Computed values

zinc scandium chromium oxide (ZnScCrO₄) (Imma, No. 74) was studied in r2SCAN+U, where its antiferromagnetic transition temperature equals 23 K, its TMF equals 61 K, its Curie–Weiss temperature equals -70 K, its magnon band width equals 11 meV and its maximum magnon velocity equals 4.8 km s⁻¹.

La₂Co₂SiC (Immm, No. 71) was studied in r2SCAN, where its antiferromagnetic transition temperature equals 69 K, its TMF equals 152 K and its magnon band width equals 197 meV.

Within r2SCAN, lithium titanium technetium oxide (Li₄TiTcO₆) (C2, No. 5) is found to have an antiferromagnetic transition temperature of 17 K, a TMF of 22 K, a Curie–Weiss temperature of -4.5 K, a magnon band width of 4.6 meV, a maximum magnon velocity of 1.9 km s⁻¹ and a slowest magnon speed of 1.0 km s⁻¹.

Ag2V2O7 (C2/m) was studied in r2SCAN (remark: With all its spins parallel, the crystal lies 29 meV per spin above this order in r2SCAN, which is far less than in the model. So its spins don't follow the model, and none of these values can be relied on), where its antiferromagnetic transition temperature equals 97 K, its TMF equals 234 K, its Curie–Weiss temperature equals -224 K, its magnon band width equals 188 meV, its maximum magnon velocity equals 100 km s⁻¹ and its slowest magnon speed equals 18 km s⁻¹.

Within r2SCAN+U+rVV10, CsFeH3CP2O10 (P21/c) is found to have an antiferromagnetic transition temperature of 31 K, a TMF of 81 K, a Curie–Weiss temperature of -82 K, a magnon band width of 8.4 meV and a maximum magnon velocity of 5.4 km s⁻¹.

Within r2SCAN, intermetallic V₁₁Al (Immm, No. 71) (remark: With all its spins parallel, the crystal lies 20 meV per spin above this order in r2SCAN, which is far less than in the model. So its spins don't follow the model, and none of these values can be relied on) is found to have an antiferromagnetic transition temperature of 354 K, a TMF of 552 K, a Curie–Weiss temperature of -428 K, a magnon band width of 455 meV, a maximum magnon velocity of 87 km s⁻¹ and a slowest magnon speed of 39 km s⁻¹.

Within r2SCAN, intermetallic MoCoRu₂ (P4/mmm, No. 123) (remark: The state that began with all its spins parallel has moments of quite other sizes, and lies 10 meV per spin above this order in r2SCAN, which is far less than in the model. So its spins don't follow the model, and none of these values can be relied on) is found to have an antiferromagnetic transition temperature of 155 K, a TMF of 216 K and a magnon band width of 372 meV.

Zr2CoCu (Amm2) was studied in r2SCAN, where its antiferromagnetic transition temperature equals 177 K, its TMF equals 303 K, its Curie–Weiss temperature equals 169 K, its magnon band width equals 198 meV and its maximum magnon velocity equals 41 km s⁻¹.

Within r2SCAN+U+rVV10, Tl2VIBr5 (Imm2) is found to have an antiferromagnetic transition temperature of 2.7 K, a TMF of 3.8 K, a Curie–Weiss temperature of -5.4 K, a magnon band width of 2.4 meV, a maximum magnon velocity of 1.9 km s⁻¹ and a slowest magnon speed of 0.90 km s⁻¹.

Within r2SCAN+U, copper nickel tin oxide (CuNiSnO₄) (Imma, No. 74) is found to have an antiferromagnetic transition temperature of 51 K, a TMF of 92 K, a Curie–Weiss temperature of -62 K, a magnon band width of 50 meV, a maximum magnon velocity of 9.2 km s⁻¹ and a slowest magnon speed of 4.2 km s⁻¹.

Sr3ZnRu2O9 (P-3m1) was studied in r2SCAN, where its antiferromagnetic transition temperature equals 235 K, its TMF equals 425 K, its Curie–Weiss temperature equals -659 K, its magnon band width equals 79 meV, its maximum magnon velocity equals 41 km s⁻¹ and its slowest magnon speed equals 24 km s⁻¹.

Within r2SCAN, Rb3AgF7 (P4/mbm) is found to have an antiferromagnetic transition temperature of 3.9 K, a TMF of 5.2 K, a Curie–Weiss temperature of -3.5 K, a magnon band width of 2.9 meV, a maximum magnon velocity of 1.7 km s⁻¹ and a slowest magnon speed of 1.2 km s⁻¹.

Within r2SCAN, Cu₃(TeO₃)₂Cl₂ (C2/m, No. 12) is found to have an antiferromagnetic transition temperature of 68 K, a TMF of 227 K, a Curie–Weiss temperature of -198 K, a maximum magnon velocity of 24 km s⁻¹ and a slowest magnon speed of 4.2 km s⁻¹.

aluminum chromium molybdenum oxide (AlCrMoO₆) (P4₂nm, No. 102) was studied in r2SCAN+U, where its antiferromagnetic transition temperature equals 6.1 K, its TMF equals 11 K, its Curie–Weiss temperature equals -14 K, its magnon band width equals 2.3 meV, its maximum magnon velocity equals 1.3 km s⁻¹ and its slowest magnon speed equals 0.52 km s⁻¹.

Ni₃Sb₄O₆F₆ (I4̄3m, No. 217) was studied in r2SCAN, where its antiferromagnetic transition temperature equals 167 K, its TMF equals 270 K, its Curie–Weiss temperature equals -297 K, its magnon band width equals 74 meV and its maximum magnon velocity equals 26 km s⁻¹.

Within r2SCAN, lithium palladium iridium fluoride (LiPdIrF₆) (P3̄1c, No. 163) is found to have an antiferromagnetic transition temperature of 75 K, a TMF of 90 K, a Curie–Weiss temperature of -58 K, a magnon band width of 25 meV, a maximum magnon velocity of 14 km s⁻¹ and a slowest magnon speed of 11 km s⁻¹.

sodium thallium gadolinium oxide (Na₂TlGdO₄) (Fmmm, No. 69) was studied in r2SCAN, where its antiferromagnetic transition temperature equals 0.94 K, its TMF equals 7.8 K and its Curie–Weiss temperature equals -7.9 K.

BaCo₂(PO₄)₂·H₂O (C2, No. 5) was studied in r2SCAN+U, where its antiferromagnetic transition temperature equals 7.1 K, its TMF equals 25 K, its Curie–Weiss temperature equals -31 K, its magnon band width equals 4.7 meV, its maximum magnon velocity equals 1.7 km s⁻¹ and its slowest magnon speed equals 0.25 km s⁻¹.

Within r2SCAN, ZrCo (zirconium cobalt) (Cmcm, No. 63) is found to have an antiferromagnetic transition temperature of 302 K and a TMF of 426 K.

thallium cadmium iron fluoride (Tl₃CdFe₂F₉) (C2, No. 5) was studied in r2SCAN+U, where its antiferromagnetic transition temperature equals 30 K, its TMF equals 56 K, its Curie–Weiss temperature equals -68 K, its magnon band width equals 6.9 meV and its maximum magnon velocity equals 2.6 km s⁻¹.

copper magnesium tungsten oxide (CuMg₂WO₆) (P1, No. 1) was studied in r2SCAN+U, where its antiferromagnetic transition temperature equals 7.2 K, its TMF equals 13 K, its Curie–Weiss temperature equals -0.093 K, its magnon band width equals 10 meV, its maximum magnon velocity equals 3.6 km s⁻¹ and its slowest magnon speed equals 0.35 km s⁻¹.